Simulation summary

[r2SCAN with HSE06 band edges] Ba4Zr3TiO12 (I4mm), O vacancy, site 2a at 0 0 -0.0 (remark: further charges may be stable; By its imaginary polar vibration the perfect crystal would distort at 0 K, and these numbers are for the undistorted form): number of singly occupied orbitals in the +2 charge state = 0.00, number of singly occupied orbitals in the +1 charge state = 1
[r2SCAN with HSE06 band edges] orthorhombic YOF (Pnma), substitutional N impurity at the O site (NO): number of singly occupied orbitals in the +3 charge state = 2, number of singly occupied orbitals in the +2 charge state = 1, number of singly occupied orbitals in the +1 charge state = 0.00, number of singly occupied orbitals in the 0 charge state = 1, number of singly occupied orbitals in the -1 charge state = 0.00
[r2SCAN+rVV10 with HSE06 band edges] orthorhombic vanadium oxide (V2O5) (Pnma), substitutional Ti impurity at the vanadium site (Ti_V), site 4c at 0.07 0.25 0.11: number of singly occupied orbitals in the +3 charge state = 0.00, number of singly occupied orbitals in the +2 charge state = 1, number of singly occupied orbitals in the +1 charge state = 0.00, number of singly occupied orbitals in the -1 charge state = 0.00
[r2SCAN with HSE06 band edges] α-Al2O3 (R-3c), Zn on Al's site (remark: further charges may be stable): number of singly occupied orbitals in the 0 charge state = 1, number of singly occupied orbitals in the -1 charge state = 0.00
[r2SCAN with HSE06 band edges] pyrochlore Bi2Pt2O7, substitutional Mn impurity at the Pt site (MnPt) (remark: further charges may be stable): number of singly occupied orbitals in the 0 charge state = 3, number of singly occupied orbitals in the -1 charge state = 4, number of singly occupied orbitals in the -2 charge state = 5
[r2SCAN with HSE06 band edges] HgPbP14 (Pnma), Ge on P's site, site 4c at 0.09 0.25 0.39 (remark: further charges may be stable): number of singly occupied orbitals in the 0 charge state = 1, number of singly occupied orbitals in the -1 charge state = 0.00
[r2SCAN with HSE06 band edges] Al4B6O15 (R3), Mg on Al's site, site 3a at 0 0 0 (remark: further charges may be stable): number of singly occupied orbitals in the 0 charge state = 1, number of singly occupied orbitals in the -1 charge state = 0.00
[r2SCAN with HSE06 band edges] monoclinic calcium lanthanum niobium oxide (Ca2LaNbO6) (Pc), antisite La on the Ca sublattice (LaCa), site 2a at 0 0.19 0 (remark: further charges may be stable): number of singly occupied orbitals in the +1 charge state = 0.00, number of singly occupied orbitals in the 0 charge state = 1
[r2SCAN with HSE06 band edges] hexagonal Sr3SbBO3 (P6_3/mmc), Sr vacancy (VSr), site 2b at 0 0 0.25 (remark: further charges may be stable): number of singly occupied orbitals in the -1 charge state = 1, number of singly occupied orbitals in the -2 charge state = 0.00
[r2SCAN with HSE06 band edges] triclinic silver tungsten oxide (Ag2W2O7) (P-1), substitutional Sr impurity at the Ag site (SrAg), site 2i at 0.22 0.83 0.54 (remark: further charges may be stable): number of singly occupied orbitals in the +1 charge state = 0.00, number of singly occupied orbitals in the 0 charge state = 1
[r2SCAN with HSE06 band edges] orthorhombic BaCl2·H2O (Pnma), H vacancy (VH), site 4c at 0.08 0.25 0.66: number of singly occupied orbitals in the +1 charge state = 0.00, number of singly occupied orbitals in the 0 charge state = 1, number of singly occupied orbitals in the -1 charge state = 0.00
[r2SCAN with HSE06 band edges] PdB2O4 (I-42d), O vacancy, site 8d at 0.25 0.25 0.12 (remark: further charges may be stable): number of singly occupied orbitals in the +2 charge state = 0.00, number of singly occupied orbitals in the +1 charge state = 1, number of singly occupied orbitals in the 0 charge state = 0.00
[r2SCAN with HSE06 band edges] ThOSe (P4/nmm), Nb on Th's site: number of singly occupied orbitals in the +1 charge state = 0.00, number of singly occupied orbitals in the 0 charge state = 1, number of singly occupied orbitals in the -1 charge state = 2
[r2SCAN with HSE06 band edges] BaAgSeF (P4/nmm), Mn on Ag's site (remark: further charges may be stable): number of singly occupied orbitals in the +1 charge state = 5
[r2SCAN with HSE06 band edges] orthorhombic indium titanium oxide (In2TiO5) (Pnma), O interstitial (O_i): number of singly occupied orbitals in the +2 charge state = 0.00, number of singly occupied orbitals in the +1 charge state = 1, number of singly occupied orbitals in the 0 charge state = 0.00, number of singly occupied orbitals in the -2 charge state = 0.00
[r2SCAN with HSE06 band edges] thortveitite-type In2Si2O7, substitutional Al impurity at the Si site (AlSi) (remark: further charges may be stable): number of singly occupied orbitals in the 0 charge state = 1, number of singly occupied orbitals in the -1 charge state = 0.00